DFT results

Compound; Space group; Functional; Electron effective mass m* [m_e]
In4Ga2AlAsSb6; Cm; HISS; 0.06
Ag2PbZrF8; Pmmm; r2SCAN; 1.60
TlCr3V2S8; Cm; r2SCAN; 18.00
Cd2Fe2O7; Fd-3m; r²SCAN+U; 4.30
GeSeCl2; Pnna; r²SCAN+rVV10; 0.84
YAlCO; R-3m; PBEsol; 0.37
NaHgCl3; Pnma; r²SCAN+rVV10; 0.59
Tl2CuVCl6; P-3m1; r²SCAN+U+rVV10; 2.30